Calculated properties

Cu6PdRh (P4/mmm, #123) was studied in r²SCAN, where its PDOS(EF) of rhodium 4d orbitals per eV per atom of Rh equals 1.46, its PDOS(EF) of palladium 4d orbitals per eV per atom of Pd equals 0.32 and its PDOS(EF) of copper 3d orbitals per eV per atom of Cu equals 0.27. Within r²SCAN, PdCoMg4La2 (Amm2, #38) is found to have a PDOS(EF) of lanthanum 5d orbitals per eV per atom of La of 0.93, a PDOS(EF) of lanthanum 4f orbitals per eV per atom of La of 0.10, a PDOS(EF) of cobalt 3d orbitals per eV per atom of Co of 0.49 and a PDOS(EF) of palladium 4d orbitals per eV per atom of Pd of 0.090. ordered CaNi2As0.5P1.5 (P-4m2, #115) was studied in r²SCAN, where its PDOS(EF) of calcium 3d orbitals per eV per atom of Ca equals 0.27, its PDOS(EF) of nickel 3d orbitals per eV per atom of Ni equals 0.70, its PDOS(EF) of arsenic 4s orbitals per eV per atom of As equals 0.093, its PDOS(EF) of arsenic 4p orbitals per eV per atom of As equals 0.29 and its PDOS(EF) of phosphorus 3p orbitals per eV per atom of P equals 0.43. Within r²SCAN, Zr2AuZn2 (C2/m) is found to have a PDOS(EF) of zirconium 4d orbitals per eV per atom of Zr of 1.30, a PDOS(EF) of gold 5d orbitals per eV per atom of Au of 0.13 and a PDOS(EF) of zinc 3d orbitals per eV per atom of Zn of 0.020. TiNbMo2 (Fm-3m) was studied in r²SCAN, where its PDOS(EF) of titanium 3d orbitals per eV per atom of Ti equals 1.10, its PDOS(EF) of niobium 4d orbitals per eV per atom of Nb equals 0.55 and its PDOS(EF) of molybdenum 4d orbitals per eV per atom of Mo equals 1.13. Within r²SCAN+U+rVV10, vacancy-ordered double perovskite Cs2CrI6 (Fm-3m) is found to have a PDOS(EF) of chromium 3d orbitals per eV per atom of Cr of 0.032 and a PDOS(EF) of iodine 5p orbitals per eV per atom of I of 1.28. Within r²SCAN, ordered Sr1.5Ca3.5Au2 (C2/m, #12) is found to have a PDOS(EF) of strontium 4d orbitals per eV per atom of Sr of 0.74, a PDOS(EF) of calcium 3d orbitals per eV per atom of Ca of 0.66 and a PDOS(EF) of gold 5d orbitals per eV per atom of Au of 0.036. CrZrAs2 (P-3m1, #164) was studied in r²SCAN, where its PDOS(EF) of zirconium 4d orbitals per eV per atom of Zr equals 0.67, its PDOS(EF) of chromium 3d orbitals per eV per atom of Cr equals 0.46, its PDOS(EF) of arsenic 4s orbitals per eV per atom of As equals 0.014 and its PDOS(EF) of arsenic 4p orbitals per eV per atom of As equals 0.14. Zn6AuAg (R-3, #148) was studied in r²SCAN, where its PDOS(EF) of silver 4d orbitals per eV per atom of Ag equals 0.028, its PDOS(EF) of gold 5d orbitals per eV per atom of Au equals 0.063 and its PDOS(EF) of zinc 3d orbitals per eV per atom of Zn equals 0.005. HfTiC (C2/m) was studied in r²SCAN, where its PDOS(EF) of hafnium 5d orbitals per eV per atom of Hf equals 0.59, its PDOS(EF) of titanium 3d orbitals per eV per atom of Ti equals 0.89 and its PDOS(EF) of carbon 2p orbitals per eV per atom of C equals 0.067. YBa2GeTe5 (Cmc2_1, #36) was studied in r²SCAN+rVV10, where its PDOS(EF) of barium 5d orbitals per eV per atom of Ba equals 0.014, its PDOS(EF) of yttrium 4d orbitals per eV per atom of Y equals 0.040, its PDOS(EF) of germanium 4s orbitals per eV per atom of Ge equals 0.13, its PDOS(EF) of germanium 4p orbitals per eV per atom of Ge equals 0.045, its PDOS(EF) of tellurium 5s orbitals per eV per atom of Te equals 0.003 and its PDOS(EF) of tellurium 5p orbitals per eV per atom of Te equals 0.061. Within r²SCAN, TaHfC (Pnma, #62) is found to have a PDOS(EF) of hafnium 5d orbitals per eV per atom of Hf of 0.68, a PDOS(EF) of tantalum 5d orbitals per eV per atom of Ta of 0.50 and a PDOS(EF) of carbon 2p orbitals per eV per atom of C of 0.092. Ag5Se (P-62m) was studied in r²SCAN, where its PDOS(EF) of silver 4d orbitals per eV per atom of Ag equals 0.028 and its PDOS(EF) of selenium 4p orbitals per eV per atom of Se equals 0.25. Within r²SCAN, La2Pt4Ga3 (Cmce) is found to have a PDOS(EF) of lanthanum 5d orbitals per eV per atom of La of 0.63, a PDOS(EF) of lanthanum 4f orbitals per eV per atom of La of 0.079, a PDOS(EF) of platinum 5d orbitals per eV per atom of Pt of 0.29, a PDOS(EF) of gallium 4s orbitals per eV per atom of Ga of 0.062 and a PDOS(EF) of gallium 4p orbitals per eV per atom of Ga of 0.42. Within r²SCAN, GaY4Se3 (Pm-3m, #221) is found to have a PDOS(EF) of yttrium 4d orbitals per eV per atom of Y of 0.41, a PDOS(EF) of gallium 4s orbitals per eV per atom of Ga of 0.004, a PDOS(EF) of gallium 4p orbitals per eV per atom of Ga of 0.31 and a PDOS(EF) of selenium 4p orbitals per eV per atom of Se of 0.041. Within r²SCAN, CuRu2P4O14 (P-1, #2) is found to have a PDOS(EF) of copper 3d orbitals per eV per atom of Cu of 0.36, a PDOS(EF) of ruthenium 4d orbitals per eV per atom of Ru of 1.22, a PDOS(EF) of phosphorus 3p orbitals per eV per atom of P of 0.014 and a PDOS(EF) of oxygen 2p orbitals per eV per atom of O of 0.053. GaCoHo (Pnma, #62) was studied in r²SCAN, where its PDOS(EF) of holmium 5d orbitals per eV per atom of Ho equals 0.61, its PDOS(EF) of cobalt 3d orbitals per eV per atom of Co equals 0.71, its PDOS(EF) of gallium 4s orbitals per eV per atom of Ga equals 0.026 and its PDOS(EF) of gallium 4p orbitals per eV per atom of Ga equals 0.37. Within r²SCAN+rVV10, plutonium monotelluride (PuTe) (Pm-3m, #221) is found to have a PDOS(EF) of plutonium 6d orbitals per eV per atom of Pu of 0.21, a PDOS(EF) of plutonium 5f orbitals per eV per atom of Pu of 1.68, a PDOS(EF) of tellurium 5s orbitals per eV per atom of Te of 0.002 and a PDOS(EF) of tellurium 5p orbitals per eV per atom of Te of 0.065. Al4GaAg (P2_1/m, #11) was studied in r²SCAN, where its PDOS(EF) of silver 4d orbitals per eV per atom of Ag equals 0.080, its PDOS(EF) of gallium 4s orbitals per eV per atom of Ga equals 0.14, its PDOS(EF) of gallium 4p orbitals per eV per atom of Ga equals 0.24 and its PDOS(EF) of aluminum 3p orbitals per eV per atom of Al equals 0.24. Rh3ScB4 (P6_3/m, #176) was studied in r²SCAN, where its PDOS(EF) of scandium 3d orbitals per eV per atom of Sc equals 0.18, its PDOS(EF) of rhodium 4d orbitals per eV per atom of Rh equals 0.14 and its PDOS(EF) of boron 2p orbitals per eV per atom of B equals 0.066. FeCrSc2Si2C (Cm, #8) was studied in r²SCAN, where its PDOS(EF) of scandium 3d orbitals per eV per atom of Sc equals 0.47, its PDOS(EF) of chromium 3d orbitals per eV per atom of Cr equals 0.82, its PDOS(EF) of iron 3d orbitals per eV per atom of Fe equals 0.59, its PDOS(EF) of silicon 3p orbitals per eV per atom of Si equals 0.13 and its PDOS(EF) of carbon 2p orbitals per eV per atom of C equals 0.13. Au13Ge2 (P-1, #2) was studied in r²SCAN, where its PDOS(EF) of gold 5d orbitals per eV per atom of Au equals 0.079, its PDOS(EF) of germanium 4s orbitals per eV per atom of Ge equals 0.054 and its PDOS(EF) of germanium 4p orbitals per eV per atom of Ge equals 0.42. Within r²SCAN, InCoTi (P-62m, #189) is found to have a PDOS(EF) of titanium 3d orbitals per eV per atom of Ti of 0.77, a PDOS(EF) of cobalt 3d orbitals per eV per atom of Co of 0.56, a PDOS(EF) of indium 5s orbitals per eV per atom of In of 0.013 and a PDOS(EF) of indium 5p orbitals per eV per atom of In of 0.32. Within r²SCAN, Ba2BiMgO6 (Fm-3m) is found to have a PDOS(EF) of barium 5d orbitals per eV per atom of Ba of 0.038, a PDOS(EF) of bismuth 6s orbitals per eV per atom of Bi of 0.00, a PDOS(EF) of bismuth 6p orbitals per eV per atom of Bi of 0.015 and a PDOS(EF) of oxygen 2p orbitals per eV per atom of O of 0.88. Within r²SCAN, ZnSc2Si2 (C2/m, #12) is found to have a PDOS(EF) of scandium 3d orbitals per eV per atom of Sc of 0.85, a PDOS(EF) of zinc 3d orbitals per eV per atom of Zn of 0.019 and a PDOS(EF) of silicon 3p orbitals per eV per atom of Si of 0.20. Within r²SCAN, GaV (P2_1/m, #11) is found to have a PDOS(EF) of vanadium 3d orbitals per eV per atom of V of 0.18, a PDOS(EF) of gallium 4s orbitals per eV per atom of Ga of 0.019 and a PDOS(EF) of gallium 4p orbitals per eV per atom of Ga of 0.058. Ta2YbBa3O9 (P-3m1, #164) was studied in r²SCAN, where its PDOS(EF) of barium 5d orbitals per eV per atom of Ba equals 0.009, its PDOS(EF) of ytterbium 5d orbitals per eV per atom of Yb equals 0.014, its PDOS(EF) of ytterbium 4f orbitals per eV per atom of Yb equals 3.31, its PDOS(EF) of tantalum 5d orbitals per eV per atom of Ta equals 0.055 and its PDOS(EF) of oxygen 2p orbitals per eV per atom of O equals 0.006. AgNi2Y6 (Immm, #71) was studied in r²SCAN, where its PDOS(EF) of yttrium 4d orbitals per eV per atom of Y equals 1.16, its PDOS(EF) of nickel 3d orbitals per eV per atom of Ni equals 0.34 and its PDOS(EF) of silver 4d orbitals per eV per atom of Ag equals 0.081. Within r²SCAN, Cu4Mg4Y3 (Immm, #71) is found to have a PDOS(EF) of yttrium 4d orbitals per eV per atom of Y of 1.35 and a PDOS(EF) of copper 3d orbitals per eV per atom of Cu of 0.082. Co7Ge4 (P-6m2) was studied in r²SCAN, where its PDOS(EF) of cobalt 3d orbitals per eV per atom of Co equals 0.82, its PDOS(EF) of germanium 4s orbitals per eV per atom of Ge equals 0.027 and its PDOS(EF) of germanium 4p orbitals per eV per atom of Ge equals 0.21. Within r²SCAN, Re3V2Ti (P4/mmm, #123) is found to have a PDOS(EF) of titanium 3d orbitals per eV per atom of Ti of 0.29, a PDOS(EF) of vanadium 3d orbitals per eV per atom of V of 0.28 and a PDOS(EF) of rhenium 5d orbitals per eV per atom of Re of 0.51. Within r²SCAN, PdRhLa2 (P2_1/m, #11) is found to have a PDOS(EF) of lanthanum 5d orbitals per eV per atom of La of 0.74, a PDOS(EF) of lanthanum 4f orbitals per eV per atom of La of 0.071, a PDOS(EF) of rhodium 4d orbitals per eV per atom of Rh of 0.16 and a PDOS(EF) of palladium 4d orbitals per eV per atom of Pd of 0.087.